DFT results

At the HSE06 level, KNd2CuS4 (Cmcm, No. 63) shows a birefringence Δn (λ = 248 nm, HSE06 bands) of 0.451 and a n(248 nm, HSE06) of 2.40.